{"compound": "Ba₂PtO₃", "space_group": "Immm, orthorhombic", "method": "HSE", "magnetization M [μ_B/atom]": 0.00}
{"compound": "ordered Ga₀.₅Al₀.₅N", "space_group": "P3m1, trigonal", "system": "+2.4% biaxial strain in (0001), no Poisson relaxation", "method": "GGA-PBEsol", "mean nearest-neighbour distance [Å]": 1.937, "shortest bond length from Ga to its first coordination sphere [Å]": 1.969, "maximum first-shell Ga–neighbour separation r_max [Å]": 1.982}